| formula | symmetry | system | theory | result |
|---|---|---|---|---|
| La1 O15 Sr4 Ti5 | C2/m | - | r²SCAN+U | formation energy -3.49 eV per atom |
| ZnAs | Pbca | Sn on As's site | r²SCAN with HSE06 band edges | transition level above valence band (0/-1) 0.01 eV; transition level below conduction band (0/-1) 0.90 eV |
| CaScNi4 | F-43m | - | r2SCAN | absorption of a small sphere in water (400 to 700 nm) 18 μm²/μm³; absorption of a small sphere in water (700 to 1350 nm) 4.5 μm²/μm³ |
| Na2 P1 Te3 | C2/m | - | r²SCAN+rVV10 | energy above hull 46 meV/atom; cohesive energy 2.76 eV/atom; density 4.01 g/cm³; formation energy with spin-orbit coupling -0.536 eV/atom |